According to DFT (LDA), anti-rutile Ti₂N(001) surface (7.5 Å film) has a density of states within about 0.2 eV of the Fermi energy of 0.945 states/eV per atom.

According to DFT-PBEsol, C15 ZrV₂ has a density of states within about 0.2 eV of the Fermi energy of 1.868 states/eV per atom, a directionally averaged bare plasma frequency of 4.197 eV and a ρ × λ (directional average) of 7.608 10⁻¹⁶ Ω m².

At the rev-vdW-DF2 level, an ultrathin sheet of CoI₂ (two layers, turned 180°, I over a deeper I) shows a density of states within about 0.2 eV of the Fermi energy of 0.854 states/eV per atom, a spin polarisation near the Fermi level of 98.42 % and a maximum spin magnetic moment on a single atom of 0.902 μB.

According to DFT-PBEsol, rock-salt HfC (Fm-3m) (at 8 GPa) has a density of states within about 0.2 eV of the Fermi energy of 0.144 states/eV per atom, a directionally averaged bare plasma frequency of 3.539 eV and a ρ × λ (directional average) of 27.53 10⁻¹⁶ Ω m².

At the DFT-r2SCAN level, fluorite-type LuH2 (Fm-3m) (at 4 GPa) shows a density of states within about 0.2 eV of the Fermi energy of 0.176 states/eV per atom, an average Fermi velocity of 7.793 10⁵ m/s, a directionally averaged bare plasma frequency of 5.367 eV and a ρ × λ (directional average) of 13.58 10⁻¹⁶ Ω m².

At the DFT-PBE level, NbWGe4 (P4/mmm) shows a density of states within about 0.2 eV of the Fermi energy of 0.322 states/eV per atom.

At the DFT-r2SCAN level, ScAuGe (No. 186) (remark: doubtful) shows a density of states within about 0.2 eV of the Fermi energy of 0.134 states/eV per atom.

At the optB88-vdW level, ε-TaN(101̄0) surface (No. 189) (10.5 Å film) shows a density of states within about 0.2 eV of the Fermi energy of 0.452 states/eV per atom.

According to rSCAN, body-centered cubic K has a density of states within about 0.2 eV of the Fermi energy of 0.748 states/eV per atom and an average Fermi velocity of 8.399 10⁵ m/s.

At the DFT-r2SCAN level, LiGaGe (P63mc) shows a density of states within about 0.2 eV of the Fermi energy of 0.026 states/eV per atom.

At the DFT-PBE level, TaMo (Pm-3m) shows a density of states within about 0.2 eV of the Fermi energy of 0.632 states/eV per atom and an average Fermi velocity of 7.493 10⁵ m/s.

According to optB86b-vdW, ZrTiAs₂Br₂ (No. 10) has a density of states within about 0.2 eV of the Fermi energy of 0.423 states/eV per atom.